DFT results

Crystal  Space group  Case  Theory  Remark  Result
NiV2S4  P-3m1  -  r2SCAN+U+rVV10  -  bulk modulus K 43 GPa
SmMgTl  P-62m  -  DFT (r2SCAN)  -  electronic DOS at the Fermi energy 0.10 per eV per atom
VMo3S8  P-6m2, no. 187  -  rev-vdW-DF2  -  a-axis length 3.166 angstrom; c 24.39 angstrom; density 4.667 g cm⁻³; nearest-neighbor distance averaged over all atoms 2.394 angstrom; shortest V nearest-neighbour distance 2.352 angstrom; maximum distance from V to its first-shell neighbors 2.352 angstrom
CrAsSe4  C2/m  at 600 K  r2SCAN+rVV10  metallic, and in good metals electrons carry most of the heat; the lattice part leaves out scattering by electrons, so may be too high  κ_ph ∥ a 1.4 W/m·K; b-direction phonon thermal conductivity k_ph 3.6 W/m·K; κ_lat (c axis) 4.7 W/m·K
Cd2SrBa3Sb4  Cm, no. 8  -  hybrid DFT (HSE06)  -  ΔE_f -1.04 eV/atom
CrK3S3  C2/m, no. 12  -  r2SCAN+rVV10 shifted to the HSE06 gap  -  calculated onset energy in excess of the band gap E_g 0.01 eV; direct optical absorption onset E_onset at 10 μm⁻¹ 1.25 eV; α_direct at λ = 589 nm 1.3 per μm; maximum theoretical PV efficiency for a 0.5-micrometer-thick absorber (direct absorption only) 28.1 %
Mg2Ir5AlB2  P4/mbm  -  DFT (r2SCAN)  -  zz component of the Mg electric-field-gradient tensor in its principal axis system -0.48 ×10²¹ V/m²; Mg quadrupolar asymmetry parameter η_Q 0.75; Mg quadrupolar coupling constant C_Q (absolute value) 2.33 MHz; max. NQR freq. (Mg) 0.643 MHz; zz component of the Al electric-field-gradient tensor in its principal axis system 1.13 ×10²¹ V/m²; Al quadrupolar asymmetry parameter η_Q 0.00
U3MnRb2O12  R-3m, no. 166  -  r2SCAN+U  -  m* of holes parallel to the (001) plane 7.8 mₑ; m_h* along c 1.5 mₑ
MgO  -  diffusion of interstitial Ag, charge state +1  CCSD(T) embedded in RPA+  this method missed its lab check  migration energy barrier for 3D percolation 0.11 eV
AlNb4  Fmmm, no. 69  -  DFT (r2SCAN)  -  Nb-4d N(E_F) per eV per Nb atom 0.85; Al-3p N(E_F) per eV per Al atom 0.24
Cu5Ni12La2  R-3m, no. 166  -  DFT (r2SCAN)  -  μ_La -0.07 μB
PbTlCaLi  F-43m, no. 216  -  DFT (r2SCAN)  -  ΔE_f -0.45 eV/atom
RuSrO3  Pnma, no. 62  dilute Ag impurity  DFT (r2SCAN)  it replaces Sr  enthalpy of solution at saturation 0.81 eV; ΔV -4.0 Å³ per solute atom
ZnHfPN  R-3m, no. 166  -  r2SCAN + SOC  The undoped crystal's own electrons and holes change the coefficient by 10 μV/K or more up to 10¹⁹ per cm³ at 600 K and up to 10²⁰ at 900 K, and the second set's often at heavier doping and lower temperature too. Those values hang on the gap, and on giving electrons and holes the same relaxation time. r2SCAN usually makes a gap too narrow. HSE06 gives these bands a gap of 0.78 eV  a-axis electrical conductivity per relaxation time σ/τ of the undoped material at 300 K 0.0039 ×10¹⁸ per Ω m s; a-axis electrical conductivity per relaxation time σ/τ of the undoped material at 600 K 0.35 ×10¹⁸ per Ω m s; a-axis electrical conductivity per relaxation time σ/τ of the undoped material at 900 K 2.0 ×10¹⁸ per Ω m s; conductivity-to-relaxation-time ratio (undoped, c direction, 300 K) 0.0013 ×10¹⁸ per Ω m s; conductivity-to-relaxation-time ratio (undoped, c direction, 600 K) 0.10 ×10¹⁸ per Ω m s; conductivity-to-relaxation-time ratio (undoped, c direction, 900 K) 0.48 ×10¹⁸ per Ω m s
CdMgRb2F6  Fm-3m, no. 225  neutral missing F atom (VF), 30-atom supercell  DFT (PBEsol)  doubtful  net μ_spin per cell 0.376 μB; maximum spin magnetic moment on a single atom 0.064 μB
Hg2CaCs3Br9  P-3m1, no. 164  -  r2SCAN+rVV10  -  nearest-neighbour bond length d(Hg–Br) 2.77 angstrom; nearest-neighbour bond length d(Ca–Br) 2.83 angstrom; nearest-neighbour bond length d(Cs–Br) 3.93 angstrom
1T-TiSe2  P-3m1  neutral Se vacancy, Se-rich  r2SCAN+rVV10  -  formation enthalpy 2.21 eV
Ba2YTaS6  Fm-3m  -  r2SCAN+rVV10  -  splitting of the top two valence bands 0.00 eV
Al2Au3Zr2  C2/m, no. 12  -  DFT (r2SCAN)  -  free-carrier plasma frequency 2.69 eV; rms Fermi velocity ⟨v_F²⟩^(1/2) 3.76 ×10⁵ m/s; product of electrical resistivity ρ and carrier mean free path λ 28.1 ×10⁻¹⁶ Ω m²; lowest plasma frequency ω_p 1.86 eV; ħω_p (max) 3.54 eV; resistivity–mean free path product along the best axis 18.8 ×10⁻¹⁶ Ω m²
GeSnSiC3  P1, no. 1  -  PET-OMat-S (machine-learned potential)  -  bulk modulus K 146 GPa
ZnCd2Te3  Cc, no. 9  Te on the Cd site (TeCd), Wyckoff site 4a, x = 0.0, y = 0.25, z = 0.5  r2SCAN+rVV10 with HSE06 band edges  -  ZPL energy for electron capture by the +1 charge state 1.27 eV; reorganization energy for electron capture by the q = +1 defect 0.41 eV; average phonon energy for electron capture in charge state +1 14 meV; lower-bound Huang-Rhys factor for capture of an electron by the defect with charge +1 28.6; classical barrier height E_b for radiationless electron capture at defect charge +1 0.46 eV; PL peak position for radiative electron capture by the +1 charge state 0.87 eV
ScZrCuZn  F-43m  -  DFT (r2SCAN)  -  imaginary part of the dielectric constant due to interband transitions at 0.5 eV 58; imaginary part of the dielectric constant due to interband transitions at 0.75 eV 46; imaginary part of the dielectric constant due to interband transitions at 1 eV 26; imaginary part of the dielectric constant due to interband transitions at 1.25 eV 20; imaginary part of the dielectric constant due to interband transitions at 1.5 eV 18; imaginary part of the dielectric constant due to interband transitions at 2 eV 11
Y2ZnGa3  Pmm2  -  DFT (r2SCAN)  -  reflectance dip wavelength 550 nm; reflectance at the local minimum of the reflection spectrum 44 %
KAs2  C2/m, no. 12  -  r2SCAN+rVV10  -  splitting of the top two valence bands 1.37 eV
CoWTaTi  F-43m, no. 216  -  hybrid DFT (HSE06)  -  average volume per atom 14.9 Å3/atom
WCrPb2O6  Fm-3m, no. 225  -  DFT (r2SCAN)  -  average volume per atom 12.4 Å3/atom
Mg3Rh2Pt  Cmmm  -  DFT (r2SCAN)  -  absorption cross section per particle volume (C_abs/V) for a small sphere immersed in water, 400 to 700 nm 23 μm²/μm³; absorption cross section per particle volume (C_abs/V) for a small sphere immersed in water, 700 to 1350 nm 5.6 μm²/μm³
AgY2F7  R-3m, no. 166  -  DFT (r2SCAN)  -  ratio of bulk modulus to shear modulus 2.58; speed of longitudinal sound waves 4.98 km/s; transverse sound velocity 2.52 km/s; average elastic wave velocity v_m 2.82 km/s; Debye characteristic temperature 344 K; amorphous limit of the lattice thermal conductivity 0.93 W/m·K
Ta11Ca8AsO38 (111)  P2, no. 3  -  DFT (r2SCAN)  -  specific surface energy 1.03 J/m²
MnCu3Se4  P-43m, no. 215  -  DFT (r2SCAN)  metallic, and in good metals electrons carry most of the heat  ratio of bulk modulus to shear modulus 1.78; speed of longitudinal sound waves 3.07 km/s; transverse sound velocity 1.74 km/s; average elastic wave velocity v_m 1.93 km/s; Debye characteristic temperature 206 K; amorphous limit of the lattice thermal conductivity 0.47 W/m·K
ZrV2Ni4As4  Pm  -  DFT (r2SCAN)  -  Zr-4d N(E_F) per eV per Zr atom 0.49; V-3d N(E_F) per eV per V atom 0.76; Ni-3d N(E_F) per eV per Ni atom 0.31; As-4s N(E_F) per eV per As atom 0.013; As-4p N(E_F) per eV per As atom 0.15
bixbyite In2O3  Ia-3, no. 206  Hf–Mo complex (HfIn–MoIn)  hybrid DFT (HSE06)  Hf_In–Mo_In(+4) may not be converged  (+4/+3) charge transition level above the VBM 1.32 eV; (+4/+3) charge transition level below the CBM 1.28 eV